DFT-r2SCAN predicts that Ca3 P2 Pd7 in Cmmm, #65 has an intensity reflection coefficient at 450 nm of 48 %, an intensity reflection coefficient at 550 nm of 55 %, an intensity reflection coefficient at 633 nm of 55 % and an intensity reflection coefficient at 650 nm of 55 %. DFT-r2SCAN predicts that Nb1 V5 W6 in Immm, #71 has an intensity reflection coefficient at 450 nm of 56 %, an intensity reflection coefficient at 550 nm of 56 %, an intensity reflection coefficient at 633 nm of 57 % and an intensity reflection coefficient at 650 nm of 57 %. DFT-r2SCAN gives Pt4GeSi3 in Pm an intensity reflection coefficient at 450 nm of 47 %, an intensity reflection coefficient at 550 nm of 43 %, an intensity reflection coefficient at 633 nm of 43 % and an intensity reflection coefficient at 650 nm of 43 %. DFT-r2SCAN gives Cu2 In1 Sr2 in C2/c, #15 an intensity reflection coefficient at 450 nm of 53 %, an intensity reflection coefficient at 550 nm of 65 %, an intensity reflection coefficient at 633 nm of 65 % and an intensity reflection coefficient at 650 nm of 66 %. DFT-r2SCAN predicts that Ag1 O6 Ta2 in P4/mmm, #123 has an intensity reflection coefficient at 450 nm of 13 %, an intensity reflection coefficient at 550 nm of 10 %, an intensity reflection coefficient at 633 nm of 12 % and an intensity reflection coefficient at 650 nm of 11 %. DFT-r2SCAN predicts that CaCu2Al3 in Cmcm has an intensity reflection coefficient at 450 nm of 65 %, an intensity reflection coefficient at 550 nm of 61 %, an intensity reflection coefficient at 633 nm of 59 % and an intensity reflection coefficient at 650 nm of 59 %. DFT-r2SCAN gives Ga1 Hf2 N1 in P6$_{3}$/mmc, #194 an intensity reflection coefficient at 450 nm of 56 %, an intensity reflection coefficient at 550 nm of 52 %, an intensity reflection coefficient at 633 nm of 50 % and an intensity reflection coefficient at 650 nm of 51 %. DFT-r2SCAN gives Fe3 Mn1 Nb2 in P6$_{3}$/mmc, #194 an intensity reflection coefficient at 450 nm of 57 %, an intensity reflection coefficient at 550 nm of 61 %, an intensity reflection coefficient at 633 nm of 63 % and an intensity reflection coefficient at 650 nm of 63 %. DFT-r2SCAN gives BaAg6Se4 in P-6m2 an intensity reflection coefficient at 450 nm of 33 %, an intensity reflection coefficient at 550 nm of 33 %, an intensity reflection coefficient at 633 nm of 30 % and an intensity reflection coefficient at 650 nm of 29 %. r2SCAN+rVV10 predicts that Ag1 Bi1 La2 in P4/mmm, #123 has an intensity reflection coefficient at 450 nm of 45 %, an intensity reflection coefficient at 550 nm of 45 %, an intensity reflection coefficient at 633 nm of 44 % and an intensity reflection coefficient at 650 nm of 45 %. DFT-r2SCAN gives Hf2 Mo1 Sn1 in P4/mmm, #123 an intensity reflection coefficient at 450 nm of 52 %, an intensity reflection coefficient at 550 nm of 51 %, an intensity reflection coefficient at 633 nm of 52 % and an intensity reflection coefficient at 650 nm of 53 %. DFT-r2SCAN predicts that Ca3 Ga1 In12 in P4/mmm, #123 has an intensity reflection coefficient at 450 nm of 82 %, an intensity reflection coefficient at 550 nm of 85 %, an intensity reflection coefficient at 633 nm of 87 % and an intensity reflection coefficient at 650 nm of 87 %. DFT-r2SCAN gives Ca2 In1 Ni2 in Immm, #71 an intensity reflection coefficient at 450 nm of 54 %, an intensity reflection coefficient at 550 nm of 55 %, an intensity reflection coefficient at 633 nm of 59 % and an intensity reflection coefficient at 650 nm of 58 %. DFT-r2SCAN predicts that Ge1 La2 Si1 in Cmc2$_{1}$, #36 has an intensity reflection coefficient at 450 nm of 42 %, an intensity reflection coefficient at 550 nm of 44 %, an intensity reflection coefficient at 633 nm of 45 % and an intensity reflection coefficient at 650 nm of 45 %. DFT-r2SCAN predicts that La2 Pd1 Rh1 in P2$_{1}$/m, #11 has an intensity reflection coefficient at 450 nm of 53 %, an intensity reflection coefficient at 550 nm of 54 %, an intensity reflection coefficient at 633 nm of 53 % and an intensity reflection coefficient at 650 nm of 52 %. DFT-r2SCAN gives Al1 Ga5 Sc4 in P4/m, #83 an intensity reflection coefficient at 450 nm of 51 %, an intensity reflection coefficient at 550 nm of 53 %, an intensity reflection coefficient at 633 nm of 52 % and an intensity reflection coefficient at 650 nm of 52 %. DFT-r2SCAN gives Sc4HfIn5 in P4/mmm an intensity reflection coefficient at 450 nm of 48 %, an intensity reflection coefficient at 550 nm of 47 %, an intensity reflection coefficient at 633 nm of 47 % and an intensity reflection coefficient at 650 nm of 47 %. DFT-r2SCAN gives In1 Pd1 Rh1 Ti1 in I$\bar{4}$m2, #119 an intensity reflection coefficient at 450 nm of 55 %, an intensity reflection coefficient at 550 nm of 52 %, an intensity reflection coefficient at 633 nm of 52 % and an intensity reflection coefficient at 650 nm of 52 %. DFT-r2SCAN predicts that Ca5 Cu2 In1 in I4/mcm, #140 has an intensity reflection coefficient at 450 nm of 62 %, an intensity reflection coefficient at 550 nm of 65 %, an intensity reflection coefficient at 633 nm of 66 % and an intensity reflection coefficient at 650 nm of 66 %. DFT-r2SCAN gives Ta in P63/mmc an intensity reflection coefficient at 450 nm of 63 %, an intensity reflection coefficient at 550 nm of 61 %, an intensity reflection coefficient at 633 nm of 59 % and an intensity reflection coefficient at 650 nm of 59 %. DFT-r2SCAN predicts that Ba1 La1 Si2 Zn2 in P$\bar{3}$m1, #164 has an intensity reflection coefficient at 450 nm of 40 %, an intensity reflection coefficient at 550 nm of 39 %, an intensity reflection coefficient at 633 nm of 48 % and an intensity reflection coefficient at 650 nm of 49 %. DFT-r2SCAN predicts that Au4 La1 Sb1 in F$\bar{4}$3m, #216 has an intensity reflection coefficient at 450 nm of 60 %, an intensity reflection coefficient at 550 nm of 58 %, an intensity reflection coefficient at 633 nm of 56 % and an intensity reflection coefficient at 650 nm of 57 %. DFT-r2SCAN predicts that Cu1 Rh2 Zr1 in P4/mmm, #123 has an intensity reflection coefficient at 450 nm of 62 %, an intensity reflection coefficient at 550 nm of 59 %, an intensity reflection coefficient at 633 nm of 53 % and an intensity reflection coefficient at 650 nm of 52 %. DFT-r2SCAN gives Hf1 Pt1 Sc1 Zn1 in F$\bar{4}$3m, #216 an intensity reflection coefficient at 450 nm of 34 %, an intensity reflection coefficient at 550 nm of 32 %, an intensity reflection coefficient at 633 nm of 47 % and an intensity reflection coefficient at 650 nm of 50 %.